| formula | space group | functional | remark | result |
|---|---|---|---|---|
| AlCu | R-3m | DFT (PBEsol) | - | cell volume V (hexagonal axes) 79.76 Å³; number of atoms in the cell 6; volume per atom 13.29 Å³ |
| LiAg2PS4 | I-42m | DFT (PBEsol) | - | conventional cell volume (16 atoms) 328.6 Å³ |
| CsRb3H4 | Pm-3m | DFT (PBEsol) | - | conventional cell volume 219.0 Å³; number of atoms in the cell 8; volume per atom 27.38 Å³ |
| Lu5Co19B6 | P6/mmm | DFT (PBE) | - | unit-cell volume (Z = 1) 352.2 Å³; volume per atom 11.74 Å³ |
| MnCo2Pd9 | P4/mmm | hybrid DFT (HSE06) | - | volume of the unit cell 177.3 Å³; number of formula units Z 1 |
| IrCo2NiGe4 | Pm | DFT (PBEsol) | - | unit-cell volume (Z = 1) 108.7 Å³ |
| RbMnP | P4/nmm | BEEF-vdW | doubtful: this method may have relaxed the cell to another structure than the given one | unit cell volume 185.0 Å³; number of atoms in the cell 6 |
| cubic scandium trifluoride | - | SCAN | - | cell volume (4 atoms) 64.88 Å³; volume per atom 16.22 Å³ |